Computed values

Task: estimate the r²SCAN result for a complex of a Ti substitutional on Hf and the H interstitial in baddeleyite-type hafnia.
Answer: binding energy Eb for (Ti_Hf–H_i)^{+} formed from Ti_Hf^{0} + H_i^{+} (energy released on pairing) 0.17 eV, binding energy Eb for (Ti_Hf–H_i)^{0} formed from Ti_Hf^{-} + H_i^{+} (energy released on pairing) 0.58 eV, binding energy Eb for (Ti_Hf–H_i)^{2-} formed from Ti_Hf^{-} + H_i^{-} (energy released on pairing) -0.07 eV and binding energy Eb for (Ti_Hf–H_i)^{3-} formed from Ti_Hf^{2-} + H_i^{-} (energy released on pairing) -0.26 eV

Q: What does HSE give for a Sb-vacancy complex in diamond-cubic germanium?
A: The binding energy Eb for p-type limit, EF = Ev (energy released on pairing) is 0.88 eV, the binding energy Eb for EF = Ev + Eg/2 (energy released on pairing) is 1.20 eV, the binding energy Eb for n-type limit, EF = Ec (energy released on pairing) is 1.57 eV and the binding energy Eb for neutral defects (energy released on pairing) is 1.63 eV.

Task: estimate the HSE result for a complex of a Sr substitutional on Hf and an Y substitutional on Zr in HfZrO4 (HZO) [Pc] (ordered mixed crystal) (remark: the host may rearrange around Sr_Hf–Y_Zr(0); the host may rearrange around Sr_Hf(+1)).
Answer: binding energy Eb for (Sr_Hf–Y_Zr)^{0} formed from Sr_Hf^{+} + Y_Zr^{-} (energy released on pairing) 0.23 eV

Q: What does HSE give for a complex of an O substitutional on P and an O substitutional on P in zincblende gallium phosphide [F-43m]?
A: The binding energy Eb for (O_P–O_P)^{2+} formed from O_P^{+} + O_P^{+} (energy released on pairing) is 0.00 eV and the binding energy Eb for (O_P–O_P)^{2-} formed from O_P^{-} + O_P^{-} (energy released on pairing) is 0.26 eV.

Task: estimate the HSE result for a complex of a Si substitutional on La and a La vacancy defect in A-lanthana (remark: the host may rearrange around Si_La–v_La(-4); Si_La–v_La(-4) may not be converged; Si_La–v_La can rearrange into a lower defect).
Answer: binding energy Eb for n-type limit, EF = Ec (energy released on pairing) 0.27 eV

Q: What does r²SCAN give for a complex of a Cl substitutional on Te and a Zn vacancy defect in cubic ZnTe (zinc telluride) [F-43m]?
A: The binding energy Eb for (Cl_Te–Vac_Zn)^{-} formed from Cl_Te^{+} + Vac_Zn^{2-} (energy released on pairing) is 1.15 eV.